Computed values

compound & space group & case & method & E$_{bind}$ (V$_{O}^{+2}$ + H$_{i}^{+1}$ -> (V$_{O}$-H$_{i}$)$^{+3}$, positive if bound) [eV] & E$_{bind}$ (V$_{O}^{0}$ + H$_{i}^{-1}$ -> (V$_{O}$-H$_{i}$)$^{-1}$, positive if bound) [eV] & E$_{bind}$ (V$_{O}^{-2}$ + H$_{i}^{-1}$ -> (V$_{O}$-H$_{i}$)$^{-3}$, positive if bound) [eV] \\
\hline
HfO$_2$ & Pca2$_1$ & pair made of hydrogen at an interstitial site and the oxygen vacancy & hybrid DFT (HSE06) & -0.13 & 0.73 & 0.53 \\